DFT results

Formula & Space group & Functional & Remark & Energy of mixing from ScRh3 and ScAl3 in the Pm-3m structure [meV/atom] \\
\hline
ScAlRh2 & P4/mmm & LDA & doubtful: the cell and its end members may not have kept one structure & -519.5 \\